[r2SCAN] Y2CuGa [P4/mmm, No. 123]: field gradient Vzz (Y) = -0.94 ×10²¹ V/m², field gradient's asymmetry (Y) = 0.00, field gradient Vzz (Cu) = 0.89 ×10²¹ V/m², field gradient's asymmetry (Cu) = 0.00, quadrupole coupling size (Cu) = 4.74 MHz, highest NQR line (Cu) = 2.37 MHz